First-principles data

[DFT-r2SCAN] BaPd3Au2 (P6/mmm), (11-20) surface: γ_surf = 1.13 J/m²
[DFT-r2SCAN] (0001) SrSi₈ surface (P3̄m1, trigonal), alternative termination: γ_surf = 1.53 J/m²